Computed values

We ran r2SCAN on Y4Mg3Fe (space group P4/mmm) and found that its nearest-neighbour bond length d(Y–Fe) is 3.06 Å and its nearest-neighbour bond length d(Y–Mg) is 3.29 Å. When LiTl2Cr3F12 (space group C2) is calculated with r2SCAN+U, the electron effective mass along b is 3.7 m_e and the electron effective mass at 18° from the normal to the ab plane is 14 m_e. We ran r2SCAN+rVV10 on La2B4O9 (space group P-1) and found that its mean atomic volume is 10.2 Å³ per atom. We ran r2SCAN on PtB(01-12) (space group R-3m) (outermost layer B, subsurface Pt) and found that its surface energy is 1.50 J/m2.